Computed values

BaY₂GeN₄ in Cmcm, no. 63 was studied in DFT (r2SCAN), where its C11 equals 255 GPa, its C12 equals 65.7 GPa, its C13 equals 63.6 GPa, its C22 equals 271 GPa, its C23 equals 72.3 GPa and its C33 equals 280 GPa.

Mg on Ga's site in α-Ga2O3 in R-3c was studied in r2SCAN with HSE06 band edges, where its (0/-) CTL above the VBM equals 1.02 eV and its (0/-) CTL below the CBM equals 3.60 eV. In experiments on Ga2O3 (β, C2/m), the defect level above the valence band is 1.05 eV (for Mg, acceptor, peak specific to Mg doping, approximate, PICTS) and the defect level above the valence band is 1.1 eV (single crystal, for Mg, acceptor (0/-), level assumed equal to activation energy, resistivity activation energy).

Within DFT-PBEsol, NbRh in P4/mmm, no. 123 (+1.6% biaxial strain in the (100) plane, other dimensions held) is found to have a frequency of the lowest Γ-point optical mode (negative values denote imaginary frequencies) of 143.8 1/cm.

Within r2SCAN+rVV10, Ba5Te4I in Immm is found to have a ΔE_f of -2.0 eV per atom.

Rb₃NaZn₂H₈ in P3̄m1, no. 164 was studied in DFT (r2SCAN), where its effective mass of holes in the a–b plane equals 4.5 m₀ and its m_h* along c equals 0.69 m₀.

Within hybrid DFT (HSE06), Cu₂MnSnSe₂S₂ in C2, no. 5 is found to have a calculated smallest direct band-gap energy E_g,dir of 1.09 eV and a calculated E_gap with SO coupling of 1.09 eV.

YScSb₂ in Pmmn, no. 59 was studied in r2SCAN+rVV10, where its electronic density of states N(E_F) with SO coupling equals 0.14 per eV per atom.

An excess electron self-trapped as a small polaron in MgCd₂Se₂S in Cmc2₁, no. 36 was studied in r2SCAN+rVV10 (remark: no self-trapped carrier was found), where its E_ST equals 0.00 eV.

Within DFT (r2SCAN), Au8In2Sb in P-1 is found to have a Fermi-level DOS projected onto Au 5d orbitals (per eV per Au atom) of 0.082, a Fermi-level DOS projected onto In 5s orbitals (per eV per In atom) of 0.12, a Fermi-level DOS projected onto In 5p orbitals (per eV per In atom) of 0.30, a Fermi-level DOS projected onto Sb 5s orbitals (per eV per Sb atom) of 0.068 and a Fermi-level DOS projected onto Sb 5p orbitals (per eV per Sb atom) of 0.53.

Within optB86b-vdW, BaAu₂Al₂ in P4/nmm, no. 129 (at 0.5 GPa) is found to have a calculated band gap of 0.0 eV.

La₂Pt₂In in Cmmm, no. 65 was studied in DFT (r2SCAN), where its number of electrons in occupied 5s states per In atom equals 1.3, its occupied In 5s band centre relative to E_F equals -5.45 eV, its number of electrons in occupied 5p states per In atom equals 2.0 and its occupied In 5p band centre relative to E_F equals -1.77 eV.

Within DFT (r2SCAN), Hf₄BiAsP₂ in P6̄m2, no. 187 is found to have a ρλ along the worst axis of 66.6 ×10⁻¹⁶ Ω m².

Zr2Fe3Ni in R-3m was studied in DFT (r2SCAN) (remark: metallic, and in good metals electrons carry most of the heat), where its K/G equals 1.95, its longitudinal speed of sound equals 5.55 km s⁻¹, its speed of sound (transverse waves) equals 3.07 km s⁻¹, its average acoustic velocity equals 3.42 km s⁻¹, its Debye temperature equals 417 K and its minimum lattice contribution to the thermal conductivity equals 1.1 W m⁻¹ K⁻¹.

CeTe4Br6 in C2/m was studied in r2SCAN+rVV10, where its number of electrons in occupied 5d states per Ce atom equals 2.0, its number of electrons in occupied 4f states per Ce atom equals 1.0, its band center ε_4f − E_VBM of occupied Ce states equals -1.14 eV, its number of electrons in occupied 5s states per Te atom equals 1.9, its band center ε_5s − E_VBM of occupied Te states equals -10.60 eV and its number of electrons in occupied 5p states per Te atom equals 3.7.

C₁₂H₁₀BrNO in P1̄, no. 2 was studied in r2SCAN+rVV10, where its C11 equals 12.3 GPa, its C12 equals 8.6 GPa, its C13 equals 9.7 GPa, its C22 equals 29.5 GPa, its C23 equals 11.1 GPa and its C33 equals 20.6 GPa.

dicobalt nitride in Pnnm, no. 58 (+2.4% biaxial strain in the (001) plane) was studied in DFT-PBEsol, where its electronic density of states near the Fermi level (within about 0.2 eV) equals 0.884 states/eV per atom, its strain energy per atom equals 12.00 meV per atom and its average in-plane stress (tensile positive) equals 8.702 GPa.

MnHPO3 in P21/c was studied in r2SCAN+U, where its average atomic basin volume of manganese from Bader analysis equals 10.8 Å^3, its average atomic basin volume of hydrogen from Bader analysis equals 9.7 Å^3, its average atomic basin volume of phosphorus from Bader analysis equals 3.6 Å^3 and its average atomic basin volume of oxygen from Bader analysis equals 15.6 Å^3.

Within DFT-PBEsol, NbWMn₄ in P3̄m1, no. 164 (+3% biaxial strain in the (0001) plane) is found to have a volume per atom of 13 Å³/atom.

Mg₂Rh₃As in R3̄m, no. 166 was studied in DFT (r2SCAN), where its compression modulus equals 153 GPa.

Zn₃FeO₄ in Amm2, no. 38 was studied in hybrid DFT (HSE06), where its calculated band gap equals 0.6 eV.

Within DFT (r2SCAN), Ti₂Al₃ in P4/m, no. 83 is found to have a ρ_calc of 3.69 g/cm3, an energy relative to competing phases of 1 meV per atom, a cohesive energy (E_coh) of 4.49 eV per atom and a DOS at the Fermi level of 0.59 per eV per atom.

Within DFT (r2SCAN), Sc₈NiZn₂ in C2/m, no. 12 (remark: metallic, and in good metals electrons carry most of the heat) is found to have a K/G of 2.30, a longitudinal speed of sound of 5.26 km s⁻¹, a speed of sound (transverse waves) of 2.76 km s⁻¹, an average acoustic velocity of 3.09 km s⁻¹, a Debye temperature of 334 K and a minimum lattice contribution to the thermal conductivity of 0.79 W m⁻¹ K⁻¹.

La₄CoNi in P2₁/m, no. 11 was studied in DFT (r2SCAN), where its shear modulus equals 12.3 GPa, its Young's modulus E equals 33.5 GPa, its Poisson's ratio equals 0.36, its ρ_calc equals 6.39 g/cm3, its B equals 39.6 GPa and its A^U equals 3.8.

TiPtAl₅ in P4/mmm, no. 123 was studied in DFT-PBEsol, where its volume per atom equals 16 Å³/atom.

CaLa₂Sb₂ in P4/mbm, no. 127 was studied in r2SCAN+rVV10, where its ratio of absorption cross-section to particle volume for a small sphere suspended in water at wavelengths of 400 to 700 nm equals 12 μm²/μm³ and its ratio of absorption cross-section to particle volume for a small sphere suspended in water at wavelengths of 700 to 1350 nm equals 6.0 μm²/μm³.

Ca₄GeTe₅ in I4, no. 79 was studied in HISS+SOC, where its calculated band gap equals 2.5 eV.

MgPd₆In₃ in P2₁/m, no. 11 was studied in DFT (r2SCAN), where its average atomic basin volume of magnesium from Bader analysis equals 5.6 Å^3, its average atomic basin volume of palladium from Bader analysis equals 18.7 Å^3 and its average atomic basin volume of indium from Bader analysis equals 15.8 Å^3.

L12 CrPt₃ in Pm3̄m, no. 221 was studied in r2SCAN+rVV10, where its ⟨ε_2^inter⟩ (λ = 800–2500 nm) equals 36.8, its mean absorption cross section per unit volume of a small sphere in water at wavelengths from 700 to 1350 nm equals 4.1 μm² per μm³ and its mean absorption cross section per unit volume of a small sphere in water at wavelengths from 400 to 700 nm equals 9.4 μm² per μm³.

Within DFT (r2SCAN), CaZn₂Ga₂ in I4/mmm, no. 139 is found to have a real relative permittivity (n² − k²) at 633 nm of 3.2 and an Im(ε) at 633 nm of 15.

Sc4PdAu2Zn in R-3m was studied in DFT (r2SCAN), where its free-carrier plasma frequency equals 4.29 eV, its RMS Fermi velocity equals 4.70 ×10⁵ m/s, its ρ_0λ product equals 13.0 ×10⁻¹⁶ Ω m², its ω_p,min equals 3.83 eV, its max. plasma freq. equals 4.51 eV and its resistivity × MFP along the best axis equals 12.0 ×10⁻¹⁶ Ω m².

TiPtSi in F4̄3m, no. 216 (temperature: 100) was studied in Boltzmann equation in PET-MAD, on a structure that the potential relaxed and DFT didn't, where its mean LTC at 100 K (phonon Boltzmann equation, machine-learned force field) equals 215.77 W m⁻¹ K⁻¹, its lattice thermal conductivity along the most conductive direction at 100 K from the Boltzmann transport equation with a machine-learned potential equals 215.77 W m⁻¹ K⁻¹, its phonon thermal conductivity κ_ph in the direction where it is lowest, from the Boltzmann equation with an ML potential at 100 K equals 215.77 W m⁻¹ K⁻¹, its lattice thermal conductivity anisotropy ratio κ_max/κ_min at 100 K (BTE, machine-learned potential) equals 1.00, its average isotopically pure lattice thermal conductivity at 100 K (BTE, machine-learning potential) equals 238.91 W m⁻¹ K⁻¹ and its mean ratio of phonon linewidth to phonon frequency at 100 K from the Boltzmann equation with MLIP force constants equals 0.09 %.

Within DFT (r2SCAN), BaIr₂Al₅ in Immm, no. 71 is found to have an electronic density of states N(E_F) with SO coupling of 0.41 per eV per atom.